First-principles data

| crystal | symmetry | method | S_vib(50 K) [J/(mol K)] | S_vib(100 K) [J/(mol K)] | S_vib(200 K) [J/(mol K)] | S_vib(298 K) [J/(mol K)] | S_vib(600 K) [J/(mol K)] | S_vib(1000 K) [J/(mol K)] |
|---|---|---|---|---|---|---|---|---|
| Ho2HgO4 | C2/m | r2SCAN | 19.6 | 56.7 | 123.9 | 177.1 | 286.3 | 372.4 |